Calculated properties

Ga₃LaBaO₇ in Cmm2, No. 35 (at 300 K) was studied in r²SCAN, where its a-axis phonon thermal conductivity κph equals 1.9 W/mK, its κL along b equals 1.7 W/mK and its LTC along the c-axis equals 1.6 W/mK.
Within r2SCAN+rVV10, BiCa₂Ba₂PO in I4mm, No. 107 (at 600 K) is found to have an a-axis phonon thermal conductivity κph of 1.7 W/mK, a κL along b of 1.7 W/mK and a LTC along the c-axis of 0.73 W/mK.
Within r²SCAN, BaAlGeH in P3m1 (at 300 K) is found to have an a-axis phonon thermal conductivity κph of 9.4 W/mK, a κL along b of 9.4 W/mK and a LTC along the c-axis of 6.5 W/mK.
Er₃O₂F₅ in Pnma, No. 62 (at 300 K) was studied in r²SCAN, where its lattice thermal conductivity (kL) equals 2.7 W/mK, its phonon thermal conductivity of the isotopically pure crystal equals 2.7 W/mK, its phonon thermal conductivity κph in grains of size 100 nm equals 2.1 W/mK, its thermal diffusivity α (lattice only) equals 0.96 mm²/s, its CV equals 2.79 MJ/(m³ K) and its heat-capacity-weighted mean anharmonic linewidth relative to frequency (%) equals 2.8.
PrV2O6(IO3) in Pbcm (at 300 K) was studied in r²SCAN, where its a-axis phonon thermal conductivity κph equals 1.5 W/mK, its κL along b equals 1.3 W/mK and its LTC along the c-axis equals 3.2 W/mK.
K6MgO4 in P63mc (at 300 K) was studied in r²SCAN, where its a-axis phonon thermal conductivity κph equals 1.7 W/mK, its κL along b equals 1.7 W/mK and its LTC along the c-axis equals 2.0 W/mK.
Within r²SCAN, CuLuO₂ in P6₃/mmc, No. 194 (at 600 K) is found to have a lattice thermal conductivity (kL) of 8.8 W/mK, a phonon thermal conductivity of the isotopically pure crystal of 8.8 W/mK, a phonon thermal conductivity κph in grains of size 100 nm of 5.2 W/mK, a thermal diffusivity α (lattice only) of 3.3 mm²/s, a CV of 2.70 MJ/(m³ K) and a heat-capacity-weighted mean anharmonic linewidth relative to frequency (%) of 3.7.
monoclinic CrBiO₃ (at 600 K) was studied in r2SCAN+U, where its lattice thermal conductivity (kL) equals 2.0 W/mK, its phonon thermal conductivity of the isotopically pure crystal equals 2.0 W/mK, its phonon thermal conductivity κph in grains of size 100 nm equals 1.7 W/mK, its thermal diffusivity α (lattice only) equals 0.61 mm²/s, its CV equals 3.26 MJ/(m³ K) and its heat-capacity-weighted mean anharmonic linewidth relative to frequency (%) equals 5.8.
PdNa₂O₃ in C2/m, No. 12 (at 300 K) was studied in r²SCAN, where its lattice thermal conductivity (kL) equals 11 W/mK, its phonon thermal conductivity of the isotopically pure crystal equals 11 W/mK, its phonon thermal conductivity κph in grains of size 100 nm equals 8.0 W/mK, its thermal diffusivity α (lattice only) equals 3.8 mm²/s, its CV equals 2.97 MJ/(m³ K) and its heat-capacity-weighted mean anharmonic linewidth relative to frequency (%) equals 1.0.
InBa₂O₃Cl in P4/nmm, No. 129 (at 300 K) was studied in r²SCAN, where its lattice thermal conductivity (kL) equals 2.1 W/mK, its phonon thermal conductivity of the isotopically pure crystal equals 2.1 W/mK, its phonon thermal conductivity κph in grains of size 100 nm equals 1.7 W/mK, its thermal diffusivity α (lattice only) equals 1.1 mm²/s, its CV equals 1.91 MJ/(m³ K) and its heat-capacity-weighted mean anharmonic linewidth relative to frequency (%) equals 5.4.
melilite-type MgEu₂Si₂O₇ (at 300 K) was studied in r²SCAN, where its lattice thermal conductivity (kL) equals 2.1 W/mK, its phonon thermal conductivity of the isotopically pure crystal equals 2.1 W/mK, its phonon thermal conductivity κph in grains of size 100 nm equals 1.6 W/mK, its thermal diffusivity α (lattice only) equals 0.97 mm²/s, its CV equals 2.13 MJ/(m³ K) and its heat-capacity-weighted mean anharmonic linewidth relative to frequency (%) equals 3.6.
Within r2SCAN+U, Ba2CaCr2O6 in I4/mmm (at 300 K) is found to have a lattice thermal conductivity (kL) of 6.1 W/mK, a phonon thermal conductivity of the isotopically pure crystal of 6.1 W/mK, a phonon thermal conductivity κph in grains of size 100 nm of 4.3 W/mK, a thermal diffusivity α (lattice only) of 2.5 mm²/s, a CV of 2.43 MJ/(m³ K) and a heat-capacity-weighted mean anharmonic linewidth relative to frequency (%) of 1.8.
LaYS3 in Pnma (at 600 K) was studied in r2SCAN+rVV10, where its lattice thermal conductivity (kL) equals 0.75 W/mK, its phonon thermal conductivity of the isotopically pure crystal equals 0.75 W/mK, its phonon thermal conductivity κph in grains of size 100 nm equals 0.70 W/mK, its thermal diffusivity α (lattice only) equals 0.46 mm²/s, its CV equals 1.62 MJ/(m³ K) and its heat-capacity-weighted mean anharmonic linewidth relative to frequency (%) equals 7.4.
AlSbO₃ in R3̄, No. 148 (at 600 K) was studied in r2SCAN+rVV10, where its lattice thermal conductivity (kL) equals 12 W/mK, its phonon thermal conductivity of the isotopically pure crystal equals 12 W/mK, its phonon thermal conductivity κph in grains of size 100 nm equals 6.2 W/mK, its thermal diffusivity α (lattice only) equals 4.6 mm²/s, its CV equals 2.70 MJ/(m³ K) and its heat-capacity-weighted mean anharmonic linewidth relative to frequency (%) equals 2.5.
MnZn₂Se₃ in Cc, No. 9 (at 300 K) was studied in r²SCAN, where its lattice thermal conductivity (kL) equals 11 W/mK, its phonon thermal conductivity of the isotopically pure crystal equals 12 W/mK, its phonon thermal conductivity κph in grains of size 100 nm equals 5.1 W/mK, its thermal diffusivity α (lattice only) equals 6.9 mm²/s, its CV equals 1.67 MJ/(m³ K) and its heat-capacity-weighted mean anharmonic linewidth relative to frequency (%) equals 1.1.
Within r²SCAN, KNaTeO₃·3H₂O in P31c, No. 159 (at 300 K) is found to have an a-axis phonon thermal conductivity κph of 1.4 W/mK, a κL along b of 1.4 W/mK and a LTC along the c-axis of 1.4 W/mK.